Computed values

formula & space group & case & theory & E$_{em}$(Mn²⁺) from r²SCAN+U [eV] \\
\hline
SrMg$_{2}$N$_{2}$ & #164 & - & r2SCAN+U, scaled to measurement & 2.02 \\
LiMgCl$_{3}$ & #161 & ion: Mn2+ & r2SCAN+U, scaled to measurement & 2.07 \\
Li$_{2}$Ag$_{4}$Ca$_{3}$Mg$_{3}$F$_{18}$ & #127 & ion: Mn2+ & r2SCAN+U, scaled to measurement & 2.17 \\
MgZn$_{2}$S$_{3}$ & #36 & ion: Mn2+, site: Zn & r2SCAN+U, scaled to measurement & 2.26 \\
SrMgB$_{2}$O$_{5}$ & #15 & - & r2SCAN+U, scaled to measurement & 1.82 \\
Mg$_{3}$HgB$_{6}$O$_{13}$ & #8 & ion: Mn2+ & r2SCAN+U, scaled to measurement & 2.34 \\
CaLaAlHfO$_{6}$ & #7 & - & r2SCAN+U, scaled to measurement & 1.56 \\
CaPtTeO6 & P312 & - & r2SCAN+U, scaled to measurement & 2.40 \\